{"formula": "La2CdSi (lanthanum cadmium silicide)", "sg": "Pmmm, orthorhombic", "xc": "optB88-vdW", "cell volume V (4 atoms) [Å³]": 110.2}
{"formula": "intermetallic Sc2Zr3Co2", "sg": "C2/m, monoclinic", "xc": "HSE", "cell volume V (14 atoms) [Å³]": 273.9, "volume per atom [Å³]": 19.57}